Simulation summary

Q: What does DFT-r2SCAN give for Zr2Cu3 (P4/nmm)?
A: The volume of the unit cell (10 atoms) is 160.9 Å³.

Task: estimate the r²SCAN+rVV10 result for C₈H₁₇N₅O₂ (P1̄, no. 2).
Answer: unit cell volume (Z = 2) 516.5 Å³

Q: What does HSE06+D3 give for Ga₂In₂SSe₃ (Pm, no. 6)?
A: The unit-cell volume is 213.6 Å³ and the number of formula units Z is 1.

Q: What does rVV10 give for CdI2-type SiS2 (P-3m1)?
A: The volume of the unit cell (Z = 1) is 55.97 Å³.

Task: estimate the DFT-r2SCAN result for CaLiSb (P6₃mc, no. 186).
Answer: conventional cell volume (6 atoms) 148.3 Å³ and volume per atom 24.72 Å³

Task: estimate the DFT-PBEsol result for AgCu₂Hf₃Zn₃ (P6̄2m, no. 189).
Answer: unit cell volume (9 atoms) 144.1 Å³

Q: What does DFT-r2SCAN give for Br₄Cu₂Zn (P4̄2m, no. 111)?
A: The cell volume (Z = 1) is 176.5 Å³.

Task: estimate the DFT-r2SCAN result for LaY₂ (C2/m, no. 12).
Answer: conventional cell volume (Z = 4) 425.9 Å³